Simulation summary

formula	symmetry	system	method	half the trace of the surface stress tensor (tensile positive) [N/m]
Nb5Si3B	P6_3/mcm	(10-10) surface, Si termination above Nb	r2SCAN	4.1
Ca2Sb2O2Se3	C2/m	(001) surface, a half-occupied layer of Se termination above Sb	r2SCAN	0.6
rubidium dihydrogen phosphite	P2_1/c	(010) surface, H (out of H2O) termination above Rb (out of RbO), a half-occupied layer of P2O2, O (out of RbO), 2 H, O, HO (out of H2O) and O	r2SCAN	0.0
tungsten tetraboride	P6_3/mmc	(10-11) surface, B termination above 2 B	r2SCAN	1.7
MgHg2Cd2Te5	I-4m2	(100) surface, ending in MgHg2Cd2Te5 over MgHg2Cd2Te5	r2SCAN+rVV10	0.3
hexagonal nickel antimonide	-	(0001) surface, a half-occupied layer of Sb termination above Ni	r2SCAN	1.5
Ba3Bi2(PO4)4	C2/c	(100) surface, ending in half a plane of Ba over O	r2SCAN	-0.3
Ca2RhCuIn	Imm2	(010) surface, ending in Ca over RhCuIn	r2SCAN	1.3